Computed values

O4Sr5 [I4/m] was studied in r²SCAN, where its nearest neighbours (Sr–O) equals 2.53 Å.

Within r²SCAN, Mn2WGe [Pmmm] is found to have a nearest neighbours (Mn–Ge) of 2.63 Å and a nearest neighbours (Mn–W) of 2.66 Å.

ScGe (scandium monogermanide) [Cmcm] was studied in r²SCAN, where its nearest neighbours (Ge–Ge) equals 2.61 Å and its nearest neighbours (Sc–Ge) equals 2.76 Å.

Ru2Zn6Ga [C2/m] was studied in r²SCAN, where its nearest neighbours (Ru–Ga) equals 2.48 Å and its nearest neighbours (Zn–Zn) equals 2.54 Å.

Within r2SCAN+rVV10, C4H4Li2O6 (lithium tartrate) [P2_1/c] is found to have a nearest neighbours (H–O) of 0.99 Å, a nearest neighbours (H–C) of 1.09 Å, a nearest neighbours (C–O) of 1.26 Å and a nearest neighbours (Li–O) of 1.89 Å.

Within r²SCAN, CsPaMoO6 [Imma] is found to have a nearest neighbours (Mo–O) of 1.90 Å, a nearest neighbours (Pa–O) of 2.15 Å and a nearest neighbours (Cs–O) of 3.37 Å.

Within r²SCAN, TaNb2In [P4/mmm] is found to have a nearest neighbours (Ta–Nb) of 2.84 Å and a nearest neighbours (Nb–In) of 2.97 Å.

Within r²SCAN, Pd6Cu2Sn [C2/m] is found to have a nearest neighbours (Pd–Cu) of 2.60 Å and a nearest neighbours (Pd–Sn) of 2.65 Å.

B2LuRh3 [P6/mmm] was studied in r²SCAN, where its nearest neighbours (Rh–B) equals 2.19 Å and its nearest neighbours (Lu–B) equals 3.09 Å.

AgCu7Pd4 [P-1] was studied in r²SCAN, where its nearest neighbours (Pd–Cu) equals 2.54 Å, its nearest neighbours (Cu–Cu) equals 2.58 Å and its nearest neighbours (Cu–Ag) equals 2.62 Å.

NiScZr2 [Cmcm] was studied in r²SCAN, where its nearest neighbours (Zr–Ni) equals 2.62 Å and its nearest neighbours (Sc–Ni) equals 2.65 Å.

Within r²SCAN, Na2O7P2Yb [P-1] is found to have a nearest neighbours (P–O) of 1.52 Å, a nearest neighbours (Na–O) of 2.29 Å and a nearest neighbours (Yb–O) of 2.32 Å.